DFT results

Compound  Space group  observed  Functional  Remark  Transverse speed of sound in a polycrystal [km/s]  Elastic Debye temperature [K]
IrFe6Ru2  Immm  -  PET-OMat-S (machine-learned potential)  -  3.140  454.6
Ag1 Al1 Co6 Cu6  Pm, monoclinic  -  MACE-MPA-0 (machine-learned potential)  -  2.579  374.4
Ir4 Ni3 Pt1 Rh6  P1, triclinic  -  PET-OMat-S (machine-learned potential)  -  2.933  407.2
HfZrTa2V4Ge4  I4mm  -  MACE-MPA-0 (machine-learned potential)  -  2.613  346.6
I5 Li3 Rb2  C2/m, monoclinic  -  DFT-PBEsol  -  1.268  128.6
S1 Si3 Te2 Y6  C2/m, monoclinic  -  MACE-MPA-0 (machine-learned potential)  -  2.891  323.1
Hf2 N1 Zr1  Cmmm, orthorhombic  -  DFT-PBEsol  -  2.536  326.1
Al2 Ga1 Y6 Zn3  Immm, orthorhombic  -  SevenNet-l3i5 (machine-learned potential)  -  2.042  239.6
Ca1 Ge2 Pt2 Si4 Sr1  Amm2, orthorhombic  -  MACE-MPA-0 (machine-learned potential)  -  2.241  280.1
Ag2AlGaTe4  P21  -  PET-OMat-S (machine-learned potential)  -  1.634  173.0
Ga4 Mn2 Sc1  I4/mmm, tetragonal  -  DFT-r2SCAN  -  2.912  383.2
Ag1 Se3 Sr1 Y1  Cmcm, orthorhombic  -  DFT-PBEsol  -  1.645  189.5
Li2 Na1 O6 Ta3  Cm, monoclinic  -  DFT-PBEsol  -  3.132  480.5
Pd2 Ta1  Immm, orthorhombic  -  DFT-r2SCAN  -  2.366  317.1
Br1 Cl1 F8 Li2  P-4, tetragonal  -  DFT-PBEsol  -  1.318  174.6
Al3 As2 Sb1  P3m1, trigonal  -  DFT-PBEsol  -  2.984  338.3
Ge1 Mn1 O3  R32, rhombohedral  Ge1 Mn1 O3 (ilmenite structure, R-3): transverse speed of sound 3.61 km/s (polycrystal); Ge1 Mn1 O3 (orthopyroxene (enstatite type), Pbca): Debye temperature 230 K (calorimetric, from heat capacity between 15.6 and 29 K)  DFT-PBEsol  not the ground state  3.377  518.9
Pt2CoAl4  P4/mmm  -  DFT-r2SCAN  -  2.846  385.3
Br1 Cl6 Co2 Cu2 I1  P1, triclinic  -  MACE-MPA-0 (machine-learned potential)  -  1.095  115.3
Al4 As4 B1 Sb1  Imm2, orthorhombic  -  DFT-PBEsol  -  3.127  369.3
Fe2 In1 Mo1 N1  P4/mmm, tetragonal  -  DFT-PBEsol  -  3.562  510.8